Simulation summary

Y-Co-Bi compound Y4CoBi (C2/c)
functional: r2SCAN meta-GGA
volume of the conventional unit cell (24 atoms): 671.0 Å³

Br2CsIPb (P4/mmm)
functional: PET-OMAD-S (machine-learned potential)
volume of the conventional unit cell (Z = 1): 215.7 Å³

Nb2WRuC4 (P3m1)
functional: DFT (PBEsol)
volume of the conventional unit cell: 84.82 Å³
number of atoms in the cell: 8

rubidium lithium mercury fluoride Rb2LiHgF6 (Fm-3m)
functional: r2SCAN meta-GGA
volume of the conventional unit cell: 606.8 Å³
number of formula units Z: 4
volume per atom: 15.17 Å³